Calculated properties

Within r²SCAN, ordered RbMgSb0.5As0.5 in No. 99 is found to have a volumetric mass density of 3.67 g/cm^3, a ΔE vs. competing phases of 15 meV atom⁻¹ and a cohesive energy of 2.49 eV per atom.
Electrons in Cu2ZnGeSe2S2 in No. 42 was studied in r2SCAN+SOC (remark: The undoped crystal's own electrons and holes change the coefficient by 10 μV/K or more up to 10¹⁸ per cm³ at 600 K and up to 10¹⁹ at 900 K, and the second set's often at heavier doping and lower temperature too. Those values hang on the gap, and on giving electrons and holes the same relaxation time. r2SCAN usually makes a gap too narrow. HSE06 gives these bands a gap of 1.13 eV), where its (PF/τ)_max (300 K, abs(S) ≥ 100 μV/K) equals 2.5 ×10¹⁰ W/(m K² s) and its (PF/τ)_max (600 K, abs(S) ≥ 100 μV/K) equals 12 ×10¹⁰ W/(m K² s).
Within r²SCAN, YNiGa3Al in Cmcm is found to have an intraband plasma frequency of 4.68 eV, a v_F,rms of 6.84 ×10⁵ m/s, a product of resistivity and mean free path of 16.4 ×10⁻¹⁶ Ω m², a smallest principal plasma frequency of 3.27 eV, a highest plasma frequency ω_p in any direction of 5.25 eV and a ρ × λ (best axis) of 13.3 ×10⁻¹⁶ Ω m².
Within r²SCAN, YSc2Ag3 in No. 123 is found to have a formation energy from the elements of -0.28 eV per atom.
Pd2HfO6 in C2/m was studied in r²SCAN, where its magnetization M equals 0.00 Bohr magnetons per atom.
BaZn2Si2O7 in No. 63 (at T = 300 K) was studied in r²SCAN, where its upper cut-off frequency enclosing 50% of the integrated spectral thermal conductivity κ(ω) equals 49 cm^-1 and its upper cut-off frequency enclosing 90% of the integrated spectral thermal conductivity κ(ω) equals 141 cm^-1.
Within HSE06, Rb4ScPu3Se8 in No. 166 is found to have a calculated electronic band gap of 2.13 eV.
Within SevenNet-l3i5 (machine-learned potential), DyCo2BC in I4mm is found to have an elastic tensor component C44 of 42.47 GPa, a Poisson's ratio (Hill) of 0.323, a polycrystalline longitudinal sound velocity of 5.544 km/s, a polycrystalline transverse sound velocity of 2.835 km/s and a θ_D^el of 417.7 K.
Within r2SCAN+rVV10, ordered YSb0.5P0.5 in No. 166 is found to have a wavelength at the reflectance minimum of 540 nm and a R at the reflectance dip of 33 %.
C9H8OS in No. 19 was studied in r2SCAN+rVV10, where its DOS effective mass m_d* of the conduction band equals 5.3 m_e, its effective density of states at the conduction band edge at 300 K equals 3e+20 cm^-3, its energy difference between the first and second conduction bands equals 0.00 eV, its effective hole mass equals 6.2 m_e, its valence-band density-of-states effective mass equals 9.7 m_e and its N_v at 300 K equals 7.6e+20 cm^-3.
EuICl in No. 62 was studied in r2SCAN+rVV10, where its magnitude of e²qQ/h at the I site equals 140 MHz, its highest I NQR frequency equals 41.9 MHz, its V_zz at the Cl nucleus equals 1.69 ×10²¹ V/m², its quadrupole asymmetry parameter for chlorine equals 0.36, its magnitude of e²qQ/h at the Cl site equals 3.35 MHz and its highest Cl NQR frequency equals 1.71 MHz.
InAl2P3 in P3m1 (+1% biaxial strain in the (0001) plane, other dimensions held) was studied in rev-vdW-DF2, where its calculated smallest valence-to-conduction band gap at the same k-point equals 1.744 eV.
Within r2SCAN+rVV10 with HSE06 band edges, monoclinic HfZrO4(10-2) [ferroelectric hafnia (210)] on top of monoclinic Mg3P2O8(011) is found to have a valence band step from Mg3P2O8 to HfZrO4 of 1.59 eV and a conduction band step from Mg3P2O8 to HfZrO4 of 0.0645 eV.
2H-AgGaO2 (at T = 600 K) was studied in r²SCAN, where its frequency at which the normalised accumulated lattice thermal conductivity for 100 nm crystallites reaches 50% equals 116 cm^-1 and its frequency at which the normalised accumulated lattice thermal conductivity for 100 nm crystallites reaches 90% equals 286 cm^-1.
Within r2SCAN with HSE06 band edges, interstitial N in Sr3WN4 in Pmn21 (in the growth that favours it most) (remark: further charges may be stable) is found to have a formation energy at the VBM for charge state +1 of 1.55 eV, a formation energy at the VBM for charge state 0 of 2.30 eV, a formation energy at the VBM for charge state -1 of 4.15 eV, a formation energy at the VBM for charge state -2 of 7.45 eV and a formation energy at the VBM for charge state -3 of 10.44 eV.
Within r²SCAN, CdGeO3 ilmenite (at T = 600 K) is found to have a cubic force at classical thermal amplitudes (% of harmonic) of 19, a four-phonon share of heat-carrying phonon scattering in per cent of 13 and a percentage contribution of tunneling to thermal conductivity of 12.
Within r2SCAN+rVV10 with HSE06 band edges, rhombohedral NaNO3(0001) on top of marcasite-type OsSb2(110) is found to have a valence band step from OsSb2 to NaNO3 of -2.99 eV and a conduction band step from OsSb2 to NaNO3 of 1.26 eV.
Within r2SCAN+U, PbMnCr2O8 in No. 12 is found to have a d_NN(Cr–O) of 1.62 Å, a d_NN(Mn–O) of 2.07 Å and a d_NN(Pb–O) of 2.54 Å.
Within r2SCAN+U, ZnCo(PO4)(OH) in No. 2 is found to have a T_N of 4.1 K, a MFA critical temperature T_c of 9.9 K, a Weiss temperature θ_W of 0.31 K, a bandwidth of spin-wave excitations of 2.5 meV and a maximum magnon propagation speed of 0.63 km/s.
Within r2SCAN+rVV10, AuPuBr6 in No. 12 is found to have a formation energy from the elements of -1.00 eV per atom.
YRh3B in No. 221 (lattice parameters set to ScRh3B values) was studied in r²SCAN, where its nearest-neighbor distance averaged over all atoms equals 2.215 Å and its average Y-site bond length (12 nearest neighbors) equals 2.893 Å.
Ti2Ir3In in P4/mmm was studied in r²SCAN, where its magnitude of e²qQ/h at the In site equals 72.1 MHz and its highest In NQR frequency equals 12.0 MHz.
The 119Sn Mössbauer spectrum of Au2Zn3Sn2 in No. 194 was studied in r²SCAN, where its tin isomer shift referenced to SnO2 or CaSnO3 equals 2.37 mm/s, its ΔE_Q(Sn) equals -0.09 mm/s, its V_zz at the Sn nucleus equals 1.13 ×10²¹ V/m² and its quadrupole asymmetry parameter for tin equals 0.00.
Within r²SCAN, ZnS in No. 186 is found to have a position of the strongest Raman peak of 274 cm^-1, a percentage of the total Raman spectral area in the strongest line of 40, a scattering efficiency of the most intense Raman band of 15 ×10⁻⁹ per cm per sr, a combined scattering efficiency of all Raman-active modes of 36 ×10⁻⁹ per cm per sr and a Tr(ε_∞)/3 of 5.43. In the lab, ZnS (phase not stated) shows an electronic permittivity of 5.13.
Within r²SCAN, Li3RaP2 in No. 12 is found to have a V/N of 20.5 Å³ per atom.
Within r²SCAN, TlOsO3 in No. 148 is found to have a V/N of 17.7 Å³ per atom.
WGe2 in No. 62 was studied in r²SCAN, where its electronic DOS in a window of about ±0.4 eV centered on the Fermi energy equals 0.123 states/eV per atom.
Within r2SCAN+rVV10 with HSE06 band edges, a bromine substitutional on sulfur in HfS3 in No. 63 (4c site (0, 0.72, 0.25), most favorable growth conditions for this defect) is found to have a formation energy (E_F = E_g/2) of 1.41 eV.
Within r2SCAN+rVV10, C7H16ClNO4 in No. 4 is found to have a number of electrons in occupied 2p states per C atom of 2.7, a C 2p-band center vs. VBM (occupied states) of -4.97 eV, a number of electrons in occupied 1s states per H atom of 0.6, a H 1s-band center vs. VBM (occupied states) of -5.30 eV, a number of electrons in occupied 2p states per O atom of 4.8 and an O 2p-band center vs. VBM (occupied states) of -3.47 eV.
Ba4Mn3HfO12 in No. 166 was studied in r2SCAN+U, where its largest sphere-integrated spin magnetisation equals 2.57 μB.
Within r²SCAN, Yb8Si11 in No. 44 is found to have an intraband plasma frequency of 1.77 eV, a v_F,rms of 1.82 ×10⁵ m/s, a product of resistivity and mean free path of 32.1 ×10⁻¹⁶ Ω m², a smallest principal plasma frequency of 1.05 eV, a highest plasma frequency ω_p in any direction of 2.14 eV and a ρ × λ (best axis) of 23.4 ×10⁻¹⁶ Ω m².
Within r2SCAN+rVV10 and r2SCAN, K4HgP2 in No. 166 is found to have a Froehlich coupling parameter of the electron polaron of 1.32, an electron-polaron binding energy E_b of 30 meV, a conduction-band polaron mass of 0.39 m_e, a Frohlich coupling strength for holes of 4.25, a h⁺ polaron binding energy of 101 meV and an effective LO phonon energy ħω_LO of 22 meV.